r²SCAN+rVV10 predicts that a film of C15 YPt$_2$ (100) on tetragonal BaWO$_4$ (001) has a shortest nearest-neighbor distance across the interface of 2.21 Å and an interface dipole Δ of 0.49 eV.
r²SCAN+rVV10 gives a film of monoclinic MoO$_2$ (010) on rhombohedral Bi$_2$Se$_3$ (0001) a shortest nearest-neighbor distance across the interface of 3.03 Å and an interface dipole Δ of 0.42 eV.